compound	space group	case	functional	remark	result	experimental value
GaAgRuTi	I4̄m2	-	PET-MAD-S 1.6 (machine-learned potential)	-	wavenumber of the lowest-lying optical phonon at the Brillouin zone centre (negative if imaginary) 131.3 cm⁻¹	-
In₄Y₂O₉	P3̄c1	-	r2SCAN	-	total magnetic moment per atom 0.00 μ_B/atom	-
Co₂LaAs₂	I4/mmm	ISPIN = 1	r2SCAN	-	formation energy -0.70 eV atom⁻¹	-
LuBiO4	P2/c	-	PBE	-	B_0 117 GPa	-
YBr3Cl6	R-3	-	r2SCAN+rVV10	-	density ρ 2.90 g cm⁻³; energy relative to the most stable decomposition products 87 meV per atom; cohesive energy 2.74 eV atom⁻¹	-
FeCsF₄	P4/mmm	-	r2SCAN+U fit to orders	-	magnon bandwidth W from a fit to the energies of magnetic configurations 42 meV; Curie–Weiss temperature Θ_CW from exchange parameters fitted to magnetic orderings -424 K; spin-wave velocity v_sw from exchange constants fitted to different magnetic orders 17.5 km/s; mean-field T_N from exchange constants fitted to magnetic orderings 406 K	FeCsF4 (α): Curie-Weiss temperature -390 K (high-temperature fit)
GaSb	-	P = 4 GPa	PBE+D3(BJ)	-	average volume per atom 26.9 Å3/atom	-
CdErCsTe₃	Cmcm	-	HSE06	4f levels left out	theoretical bandgap 2.27 eV	-